Within LDA, the Ir-Rh compound IrRh3 (P-6m2) is found to have a density of states N(E) averaged over approximately EF ± 0.2 eV of 1.478 states/eV per atom and an avg. Fermi velocity vF of 4.066 10⁵ m/s.

Within r²SCAN, the copper antimonide Cu4Sb (I4/m) is found to have a density of states N(E) averaged over approximately EF ± 0.2 eV of 0.280 states/eV per atom.

Within TM, the Cr-Pt compound CrPt3 (Pmmn) (remark: not the ground state) is found to have a density of states N(E) averaged over approximately EF ± 0.2 eV of 1.282 states/eV per atom, a spin polarization ratio near the Fermi energy of 65.29 % and a maximum site-projected spin moment of 2.366 μB. In experiments on CrPt3 (Pm-3m), the ordered moment is 2.22 μB (for Cr, 300 K, ordered alloy).

the Pd-Cu-Au compound PdCu3Au (Cm) (under 12 GPa) was studied in r²SCAN, where its density of states N(E) averaged over approximately EF ± 0.2 eV equals 0.294 states/eV per atom.

Within GGA-PBEsol, the Sc-Ru-Ga-Al compound Sc3RuGa2Al3 (P-62m) is found to have a density of states N(E) averaged over approximately EF ± 0.2 eV of 0.538 states/eV per atom, a Voigt–Reuss–Hill shear modulus of 67.84 GPa, an aggregate Young's modulus Y (VRH) of 167.7 GPa, a C11 of 180.6 GPa, a C12 of 58.45 GPa and a C13 of 73.90 GPa.

Within GGA-PBEsol, the Au-In-Sn compound AuInSn2 (P4mm) is found to have a density of states N(E) averaged over approximately EF ± 0.2 eV of 0.440 states/eV per atom, an avg. Fermi velocity vF of 8.957 10⁵ m/s, a Voigt–Reuss–Hill shear modulus of 4.69 GPa, an aggregate Young's modulus Y (VRH) of 13.74 GPa, a C11 of 77.99 GPa and a C12 of 60.04 GPa.

Within optB86b-vdW, the V-Au compound V2Au (C2/m) is found to have a density of states N(E) averaged over approximately EF ± 0.2 eV of 1.011 states/eV per atom.

In2Al (C2/c) was studied in HSE, where its density of states N(E) averaged over approximately EF ± 0.2 eV equals 0.387 states/eV per atom.

the Ta-V-Pd compound Ta6V2Pd (Immm) (+1.5% [010] uniaxial strain) was studied in vdW-DF-C09, where its density of states N(E) averaged over approximately EF ± 0.2 eV equals 0.926 states/eV per atom.

the lanthanum iron rhodium germanide La2FeRhGe4 (Amm2) (biaxial ε∥ = +1.5%, (010) plane) was studied in LAK (remark: doubtful: the average over energy may be far from the value at the Fermi level itself, and can even change the other way), where its density of states N(E) averaged over approximately EF ± 0.2 eV equals 0.386 states/eV per atom.

Sn2C3Si3 (R3m) was studied in LDA, where its density of states N(E) averaged over approximately EF ± 0.2 eV equals 0.229 states/eV per atom.

Within HSE, a (110)-oriented surface of gold gallium antimonide Au2GaSb (I-42d) (film thickness 9.6 Å) is found to have a density of states N(E) averaged over approximately EF ± 0.2 eV of 0.368 states/eV per atom.

Within GGA-PBEsol, the tin germanide SnGe (P63mc) (-1% [0001] uniaxial strain) is found to have a density of states N(E) averaged over approximately EF ± 0.2 eV of 0.040 states/eV per atom, a ΔE vs. the undeformed cell of 0.972 meV per atom and a uniaxial normal stress (compression negative) of -1.076 GPa.

SrMgCu2Zn2 (P-3m1) was studied in GGA-PBEsol, where its density of states N(E) averaged over approximately EF ± 0.2 eV equals 0.432 states/eV per atom, its Voigt–Reuss–Hill shear modulus equals 30.70 GPa, its aggregate Young's modulus Y (VRH) equals 78.30 GPa, its C11 equals 126.8 GPa, its C12 equals 41.77 GPa and its C13 equals 28.99 GPa.

Ta2Ru (C2/m) (-1.2% uniaxial strain along [100]) was studied in HSE, where its density of states N(E) averaged over approximately EF ± 0.2 eV equals 0.503 states/eV per atom, its ΔE vs. the undeformed cell equals 1.891 meV per atom and its uniaxial normal stress (compression negative) equals -2.900 GPa.

Within MS2, delta-AuSn (P63/mmc) (-1% [0001] uniaxial strain) is found to have a density of states N(E) averaged over approximately EF ± 0.2 eV of 0.320 states/eV per atom, an avg. Fermi velocity vF of 11.70 10⁵ m/s, a ΔE vs. the undeformed cell of 0.997 meV per atom and a uniaxial normal stress (compression negative) of -1.676 GPa.